Within r2SCAN+rVV10 with independent particles and G0W0's gap, at long wavelengths, MgInCl3 (Pnma) (gap: G0W0, wavelength: 230, thickness: 500) is found to have a long-wave refractive index by independent particles of 1.93 and a long-wave birefringence by independent particles of 0.084.
CuAlSn2P4 (I-4) (gap: HSE06, wavelength: 589, thickness: 100) was studied in r2SCAN with independent particles and HSE06's gap, at long wavelengths, where its long-wave refractive index by independent particles equals 3.32 and its long-wave birefringence by independent particles equals 0.047.
pyrite-type magnesium ditelluride (Pa-3) (gap: HSE06, wavelength: 500, thickness: 500) was studied in r2SCAN with independent particles and HSE06's gap, at long wavelengths, where its long-wave refractive index by independent particles equals 2.90 and its long-wave birefringence by independent particles equals 0.000.
Within r2SCAN+rVV10 with independent particles and G0W0's gap, at long wavelengths, HfGeTe2Se (P21/m) (gap: G0W0, wavelength: 1064, thickness: 500) is found to have a long-wave refractive index by independent particles of 3.49 and a long-wave birefringence by independent particles of 0.511.